DFT results

## TlCaUCl6 (P-31c, No. 163)
r2SCAN+U results
calculated lowest direct bandgap: 2.43 eV
calculated SOC-corrected band gap: 1.89 eV

## KPmO2 (R-3m, No. 166)
r2SCAN meta-GGA results
remark: 4f levels left out
calculated lowest direct bandgap: 4.27 eV

## CuCo(SO4)2 (P2_1/c, No. 14)
HSE06 hybrid DFT results
calculated lowest direct bandgap: 3.23 eV

## CuNiCr2O8 (C2/m, No. 12)
HSE06 hybrid DFT results
calculated lowest direct bandgap: 2.74 eV

## CuPdO2 (Pmna, No. 53)
HSE06 hybrid DFT results
calculated lowest direct bandgap: 3.14 eV

## BYF (C2/m, No. 12)
r2SCAN meta-GGA results
calculated lowest direct bandgap: 8.08 eV

## Ba3In2TeO9 (Immm, No. 71)
r2SCAN meta-GGA results
calculated lowest direct bandgap: 1.12 eV
calculated SOC-corrected band gap: 1.12 eV

## LiCuCdSiSe4 (I-4, No. 82)
HSEsol results
calculated lowest direct bandgap: 2.16 eV
calculated SOC-corrected band gap: 2.08 eV
crystal density: 4.86 g/cm³
formation energy ΔE_cp relative to the most competing phases: 7 meV per atom